Simulation summary

At the r2SCAN+rVV10 level, Sn₃Co₆Zr₂Hf in No. 71 (remark: another spin order may be lower) shows a total spin moment of 6.0 μB/formula unit.
At the r2SCAN meta-GGA level, LiSi₆C₆ in No. 156 shows a total spin moment of 0.00 μB/formula unit.
At the HSEsol level, LiGdMg₂ in No. 139 shows a total spin moment of 0.00 μB/formula unit.
According to r2SCAN+U+rVV10, TiNi₂BiO₆ in No. 5 has a total spin moment of 0.00 μB/formula unit.
According to GGA-PBE, Ca3BrCl2F3 in C2/m has a total spin moment of 0.00 μB/formula unit.
According to r2SCAN meta-GGA, Hf₂AgTeO₈ in No. 65 has a total spin moment of 0.00 μB/formula unit.
At the r2SCAN+rVV10 level, Ta₂Si₂CN₄ in No. 164 shows a total spin moment of 0.00 μB/formula unit.
According to r2SCAN meta-GGA, WMo3O12 in Pm has a total spin moment of 0.00 μB/formula unit.
According to HSEsol, Rb4HfO2(O2)2 in P21212 has a total spin moment of 0.00 μB/formula unit.
According to HSE06 hybrid DFT, W₂CoLa₂Sr₂O₁₂ in No. 166 has a total spin moment of 1.00 μB/formula unit.
According to PBE+U, Sc2Mn3O8 in Cmce (remark: another spin order may be lower) has a total spin moment of 11.00 μB/formula unit.
At the r2SCAN meta-GGA level, AgNpSb₂ in No. 129 shows a total spin moment of 0.00 μB/formula unit.
At the r2SCAN meta-GGA level, Cu2Ti5O11 in P-1 shows a total spin moment of 0.00 μB/formula unit.
According to r2SCAN+D4, Sb₄SeS₂ in No. 166 has a total spin moment of 0.00 μB/formula unit.
According to rVV10, AlAgPtRu in No. 216 (remark: another spin order may be lower) has a total spin moment of 0.79 μB/formula unit.
At the r2SCAN meta-GGA level, Cs2BeTi3O8 in Pc shows a total spin moment of 0.00 μB/formula unit.